First-principles data

amorphous Si75Zr25 oxynitride with 59% N; r²SCAN+rVV10 (remark: a learned potential made the glass; this method failed its lab check; its conductivities tend to be low); Allen–Feldman thermal conductivity κAF at 300 K: 0.963 W/(m·K); thermal diffusivity (300 K): 0.471 mm²/s
non-crystalline IGTO (Ga:Sn:In = 39:32:29); r²SCAN+rVV10 (remark: a learned potential made the glass; this method failed its lab check; its conductivities tend to be low); Allen–Feldman thermal conductivity κAF at 300 K: 0.807 W/(m·K); thermal diffusivity (300 K): 0.322 mm²/s
non-crystalline gallium-antimony-selenium (17 at.% Ga, 23 at.% Sb and 60 at.% Se); r²SCAN+rVV10 (remark: a learned potential made the glass; this method failed its lab check; its conductivities tend to be low); Allen–Feldman thermal conductivity κAF at 300 K: 0.180 W/(m·K); thermal diffusivity (300 K): 0.131 mm²/s
non-crystalline (Hf₀.₇₄Ti₀.₂₆)O₂; r²SCAN+rVV10 (remark: a learned potential made the glass; this method failed its lab check; its conductivities tend to be low); Allen–Feldman thermal conductivity κAF at 300 K: 0.875 W/(m·K); thermal diffusivity (300 K): 0.337 mm²/s
non-crystalline Ti-doped Al₂O₃ (24 cation % Ti); r²SCAN+rVV10 (remark: a learned potential made the glass; this method failed its lab check; its conductivities tend to be low); Allen–Feldman thermal conductivity κAF at 300 K: 1.43 W/(m·K); thermal diffusivity (300 K): 0.562 mm²/s
non-crystalline Zn-Al-Sn-O (cation ratio Zn:Al:Sn = 74:18:8); r²SCAN+rVV10 (remark: a learned potential made the glass; this method failed its lab check; its conductivities tend to be low); Allen–Feldman thermal conductivity κAF at 300 K: 0.730 W/(m·K); thermal diffusivity (300 K): 0.281 mm²/s
non-crystalline arsenic-antimony-selenium (5 at.% As, 60 at.% Sb and 35 at.% Se); r²SCAN+rVV10 (remark: a learned potential made the glass; this method failed its lab check; its conductivities tend to be low); Allen–Feldman thermal conductivity κAF at 300 K: 0.179 W/(m·K); thermal diffusivity (300 K): 0.135 mm²/s
non-crystalline La-Zr-O (cation ratio La:Zr = 71:29); r²SCAN+rVV10 (remark: a learned potential made the glass; this method failed its lab check; its conductivities tend to be low); Allen–Feldman thermal conductivity κAF at 300 K: 0.757 W/(m·K); thermal diffusivity (300 K): 0.347 mm²/s
non-crystalline Ti-Zr-La-O (cation ratio Ti:Zr:La = 50:32:18); r²SCAN+rVV10 (remark: a learned potential made the glass; this method failed its lab check; its conductivities tend to be low); Allen–Feldman thermal conductivity κAF at 300 K: 0.978 W/(m·K); thermal diffusivity (300 K): 0.391 mm²/s
amorphous C61B39 at 3.122 g/cm³; r²SCAN+rVV10 (remark: a learned potential made the glass; the glass is under strong stress; this method failed its lab check; its conductivities tend to be low); Allen–Feldman thermal conductivity κAF at 300 K: 2.13 W/(m·K); thermal diffusivity (300 K): 0.857 mm²/s
non-crystalline ITZO (Zn:In:Sn = 50:40:10); r²SCAN+rVV10 (remark: a learned potential made the glass; this method failed its lab check; its conductivities tend to be low); Allen–Feldman thermal conductivity κAF at 300 K: 0.771 W/(m·K); thermal diffusivity (300 K): 0.298 mm²/s
non-crystalline Hf-Al-Si-O (cation ratio Hf:Al:Si = 36:33:31); r²SCAN+rVV10 (remark: a learned potential made the glass; this method failed its lab check; its conductivities tend to be low); Allen–Feldman thermal conductivity κAF at 300 K: 0.743 W/(m·K); thermal diffusivity (300 K): 0.337 mm²/s